Calculated properties

At the r²SCAN+U level, CrSb3(PO4)6 [R3] shows a phonon cut-off frequency ν$_{max}$ of 1285 cm^-1, a highest Γ-point LO phonon wavenumber of 1285 cm^-1, a phonon band center of 518 cm^-1, a Debye temperature from the mean phonon frequency of 993 K, a maximum phonon gap width Δω$_{max}$ of 278 cm^-1 and a zero-point vibrational energy of 96.3 meV atom⁻¹.
At the r²SCAN+rVV10 with HSE06 band edges level, a Si substitutional on Ga in GaCdSbS [R3m] (optimal growth conditions for forming the defect) shows an E$_{form}$ (E$_{F}$ at midgap) of 0.49 eV.
At the r²SCAN+U level, BiScCr$_{2}$O$_{6}$ (bismuth scandium chromium oxide) [R3] shows a linear pressure coefficient of E$_{g}$ of 11.9 meV/GPa, a theoretical band-gap deformation potential dE_g/d ln V of -1.99 eV, a log-log slope of magnetic moment versus volume of 0.20 and a modulus of hydrostatic compression of 168 GPa.
According to r²SCAN with HSE06 band edges, an O monovacancy in AlScTeO$_{6}$ [P$\bar{3}$1c] (remark: further charges may be stable) has an E(2+/+) - E$_{VBM}$ of 2.08 eV, an E$_{CBM}$ - E(2+/+) of 3.22 eV, an E(+/0) - E$_{VBM}$ of 2.23 eV and an E$_{CBM}$ - E(+/0) of 3.06 eV.
According to HSE06, CdS$_{2}$O$_{4}$As$_{2}$F$_{12}$ [Fdd2] has a theoretical VBM–CBM gap of 5.08 eV.
According to r²SCAN, Sc on Si's site in 4H-SiC [P63mc] (remark: at or just beyond a band edge in HSE06) has an E(+/0) - E$_{VBM}$ of -0.22 eV.
At the r²SCAN level, Ti$_{3}$Pd$_{2}$Te (titanium palladium telluride) [I4/mmm] (remark: the magnetic order is undecided) shows a magnetization M of 0.23 μB per atom.
According to revM06, CuYNa$_{2}$I$_{5}$Br [P1] has a theoretical minimum direct band gap of 5.875 eV.